According to PET-OMat-S (machine-learned potential), Cs2VCl5Br in I4mm has a volume of the unit cell of 601.5 Å³ and a number of atoms in the cell of 18.
According to MACE-MPA-0 (machine-learned potential), Ba3Ta2CrO9 in P-3m1 has a volume of the unit cell (Z = 1) of 210.7 Å³.
At the DFT (PBEsol) level, CaCd2 in P63/mmc shows a volume of the unit cell of 289.4 Å³ and a number of formula units Z of 4.
According to PET-OMAD-S (machine-learned potential), Sr5Nb2V2O15 in P3m1 has a volume of the unit cell of 295.8 Å³ and a number of atoms in the cell of 24.
At the r2SCAN+U level, Na2FeTeO6 in C2 shows a volume of the unit cell (40 atoms) of 484.4 Å³.
According to DFT (PBEsol), Na3BSe3 in C2/c has a volume of the unit cell of 648.1 Å³ and a number of atoms in the cell of 28.
According to DFT (PBEsol), Ta2NbPt3Al6 in Cmmm has a volume of the unit cell of 367.6 Å³ and a number of atoms in the cell of 24.
According to DFT (r2SCAN), TiBeC in I41md has a volume of the unit cell of 103.0 Å³ and a number of atoms in the cell of 12.
According to DFT (r2SCAN), cubic calcium hexafluorozirconate has a volume of the unit cell of 621.1 Å³, a number of formula units Z of 4 and a volume per atom of 19.41 Å³.
According to SevenNet-0 (machine-learned potential), Zr4SeS in C2/m has a volume of the unit cell of 507.1 Å³ and a number of formula units Z of 4.
At the DFT-LDA level, silver shows a volume of the unit cell of 64.10 Å³ and a number of atoms in the cell of 4.
According to DFT (r2SCAN), ScMoB2 in Pnma has a volume of the unit cell (Z = 4) of 191.5 Å³ and a volume per atom of 11.97 Å³.
At the r2SCAN-L level, Mg2ZnCdSe4 in Cm shows a volume of the unit cell of 414.6 Å³, a number of formula units Z of 2 and a volume per atom of 25.92 Å³.
At the PET-OMat-S (machine-learned potential) level, Sc4Ti4SiGe3 in I4mm shows a volume of the unit cell of 444.8 Å³, a number of formula units Z of 2 and a volume per atom of 18.53 Å³.
According to r2SCAN+U, K2FeIO6 in P-31c has a volume of the unit cell (20 atoms) of 292.8 Å³.
According to DFT (r2SCAN), Cu2BiScSe4 in Fmm2 has a volume of the unit cell of 831.4 Å³ and a number of formula units Z of 4.
According to DFT (r2SCAN), In4AlP3As2 in Imm2 has a volume of the unit cell of 511.0 Å³, a number of formula units Z of 2 and a volume per atom of 25.55 Å³.
According to DFT (r2SCAN), K7Cu2F11 in Amm2 has a volume of the unit cell of 670.8 Å³ and a number of atoms in the cell of 40.
At the HSE06+D3 level, Ba2O(CN2) in R-3m shows a volume of the unit cell (hexagonal axes) of 710.3 Å³ and a number of formula units Z of 6.
According to vdW-DF2, TiTaWMo in Pmmm has a volume of the unit cell of 69.85 Å³ and a number of formula units Z of 1.
According to r2SCAN+rVV10, Ag2BeSiSe4 in I-4 has a volume of the unit cell of 352.0 Å³, a number of formula units Z of 2 and a volume per atom of 22.00 Å³.
According to DFT (r2SCAN), layered perovskite potassium tetrafluoronickelate(II) (remark: not the ground state) has a volume of the unit cell of 208.8 Å³ and a number of formula units Z of 2.
At the DFT (r2SCAN) level, Sr2YCu2NbO8 in P4/mmm shows a volume of the unit cell (Z = 1) of 174.3 Å³.
At the optB88-vdW level, TiPt5P in P4/mmm shows a volume of the unit cell (7 atoms) of 109.6 Å³.
According to DFT (r2SCAN), SrIr2Sb2 in P21/m has a volume of the unit cell (Z = 2) of 222.9 Å³.
According to MACE-MPA-0 (machine-learned potential), Zr3PdCu2Al3 in P-62m has a volume of the unit cell of 155.0 Å³ and a number of atoms in the cell of 9.
According to SCAN, CoCu2In in P4/mmm (remark: doubtful: the run may have ended in a false, metastable or unconverged electronic or spin state) has a volume of the unit cell (4 atoms) of 52.31 Å³.
According to r2SCAN+rVV10, ZrNi2Si2 in I4/mmm has a volume of the unit cell (Z = 2) of 134.7 Å³.
According to PET-OMat-S (machine-learned potential), PtNiGe2 in Pmc21 has a volume of the unit cell of 121.9 Å³, a number of atoms in the cell of 8 and a volume per atom of 15.24 Å³.
According to MACE-MPA-0 (machine-learned potential), CaLa2SnO6 in R-3 has a volume of the unit cell (hexagonal axes) of 448.0 Å³ and a number of formula units Z of 3.
At the DFT (r2SCAN) level, TiCo4Ga3 in I4/mmm shows a volume of the unit cell of 191.8 Å³ and a number of formula units Z of 2.
At the DFT (PBE) level, InGaAl2O6 in Cm shows a volume of the unit cell (20 atoms) of 223.8 Å³.